Simulation summary

tetragonal Al2 Th1 Zn2 (#139) by DFT (r2SCAN) -> electron-phonon resistivity at 300 K 21 μΩ-cm
hexagonal Be1 Hf1 Si1 (#194) by DFT-PBEsol -> electron-phonon resistivity at 300 K 13 μΩ-cm
cubic Laves phase SrPd$_2$ by DFT (r2SCAN) -> electron-phonon resistivity at 300 K 19 μΩ-cm
TaVC (P3m1) by DFT (r2SCAN) -> electron-phonon resistivity at 300 K 23 μΩ-cm
γ-MoC (P-6m2) by DFT (r2SCAN) -> electron-phonon resistivity at 300 K 8 μΩ-cm [experimental value: MoC (hexagonal): resistivity = 50 μΩ cm]
Zr6MoSb2 (P-62m) by DFT (r2SCAN) -> electron-phonon resistivity at 300 K 138 μΩ-cm
cubic Al1 Cu2 Ru1 (#216), keeping the NiCu$_2$Al lattice by DFT (r2SCAN) -> electron-phonon resistivity at 300 K 7 μΩ-cm
B2 ScRu (Pm-3m) by DFT (r2SCAN) -> electron-phonon resistivity at 300 K 7 μΩ-cm
TiP-type HfAs by DFT (r2SCAN) -> electron-phonon resistivity at 300 K 37 μΩ-cm
antiperovskite Sc$_3$InB by DFT (r2SCAN) -> electron-phonon resistivity at 300 K 85 μΩ-cm
trigonal C2 V1 W1 (#164) by DFT (r2SCAN) -> electron-phonon resistivity at 300 K 31 μΩ-cm
HfNbN2 (P-6m2) by DFT (r2SCAN) (remark: doubtful) -> electron-phonon resistivity at 300 K 52 μΩ-cm
rhombohedral Ti1 W4 (#166) by DFT-PBEsol -> electron-phonon resistivity at 300 K 6 μΩ-cm
Ti4N3 (R-3m) by DFT-PBEsol -> electron-phonon resistivity at 300 K 54 μΩ-cm
trigonal C1 N1 V1 W1 (#156) by DFT-PBEsol (remark: doubtful) -> electron-phonon resistivity at 300 K 23 μΩ-cm
β-MgPd$_3$ (#221), keeping the TiPd$_3$ lattice by DFT-PBEsol -> electron-phonon resistivity at 300 K 8 μΩ-cm